First-principles data

Q: What does the study of adsorption in HSE06 (starting from r2SCAN's structures) give for a (201)-oriented surface of HfTi₃N₄ [Cmmm]?
A: The ΔE_H* (HSE06) is -0.38 eV, the ΔE_Cl* (HSE06) is -2.36 eV and the hydrogen adsorption energy minus chlorine adsorption energy with the HSE06 hybrid functional is 1.98 eV.

Q: What does the study of adsorption in HSE06 (starting from r2SCAN's structures) give for the (11-20) surface of Zr6NiGa2 [P-62m]?
A: The ΔE_H* (HSE06) is -1.31 eV, the ΔE_N* (HSE06) is -3.39 eV and the hydrogen adsorption energy minus nitrogen adsorption energy with the HSE06 hybrid functional is 2.08 eV.

Q: What does the study of adsorption in HSE06 (starting from r2SCAN's structures) give for a (100)-oriented surface of Sr₃Bi₃O₇ [P2₁/m] (slab: large)?
A: The ΔE_H* (HSE06) is 0.20 eV.